First-principles data

Ga2AlB2N5 (R3m)
functional: r²SCAN
lowest zone-center optical phonon frequency (negative if imaginary): 102.7 cm^-1

HfZrIr2As2 (P-4m2)
functional: HSE
lowest zone-center optical phonon frequency (negative if imaginary): 109.4 cm^-1

barium yttrium aluminum oxide (Ba2YAlO5) (Imma, No. 74)
functional: r²SCAN
lowest zone-center optical phonon frequency (negative if imaginary): -68.31 cm^-1

SnPt2Se6 (C2/m)
functional: rVV10
lowest zone-center optical phonon frequency (negative if imaginary): 58.26 cm^-1

sodium potassium sulfide (NaKS) (P4/nmm, No. 129)
functional: PET-OMAD-S (machine-learned potential)
lowest zone-center optical phonon frequency (negative if imaginary): -80.45 cm^-1

RuRhP (F-43m)
functional: BLYP
lowest zone-center optical phonon frequency (negative if imaginary): 185.1 cm^-1

As1 In6 Sb5 (Pmmm, No. 47)
functional: PET-OMat-S (machine-learned potential)
lowest zone-center optical phonon frequency (negative if imaginary): -54.39 cm^-1

C2 Ge5 Sn1 (R3m, No. 160)
functional: r²SCAN
lowest zone-center optical phonon frequency (negative if imaginary): 53.22 cm^-1

Co1 Ge4 Mn2 Ni1 Y2 (C222, No. 21)
functional: MACE-MPA-0 (machine-learned potential)
lowest zone-center optical phonon frequency (negative if imaginary): 54.10 cm^-1

hafnium vanadium aluminum carbide (Hf3VAl2C2) (P3m1, No. 156)
functional: PET-OMat-S (machine-learned potential)
lowest zone-center optical phonon frequency (negative if imaginary): 57.20 cm^-1

C5H12Se4 (I-4, No. 82)
functional: rVV10
lowest zone-center optical phonon frequency (negative if imaginary): 39.56 cm^-1

GeS (P3m1), +2% biaxial strain in the (0001) plane, other dimensions held
functional: r2SCAN+rVV10
lowest zone-center optical phonon frequency (negative if imaginary): 234.7 cm^-1

vanadium nickel silicide (VNiSi) (P-62m, No. 189)
functional: SevenNet-l3i5 (machine-learned potential)
remark: not the ground state
lowest zone-center optical phonon frequency (negative if imaginary): 138.2 cm^-1

ε-indium monoselenide, +1.5% axial strain along [11-20] at fixed cross-section
functional: HSE06+D3
lowest zone-center optical phonon frequency (negative if imaginary): 11.58 cm^-1

L12 VIr3, -1.5% uniaxial deformation along [001]
functional: optB88-vdW
lowest zone-center optical phonon frequency (negative if imaginary): 110.7 cm^-1

Bi2ZrO5 (Cmc21)
functional: GGA-PBEsol
lowest zone-center optical phonon frequency (negative if imaginary): 61.65 cm^-1